Q: What does SevenNet-l3i5 (machine-learned potential) give for NaCuCd4In2S8 [Amm2]?
A: The unit cell volume (32 atoms) is 807.9 Å³ and the volume per atom is 25.25 Å³.

Task: estimate the r2SCAN meta-GGA result for Li4CaN2 [I41/amd].
Answer: conventional cell volume (Z = 4) 359.2 Å³ and volume per atom 12.83 Å³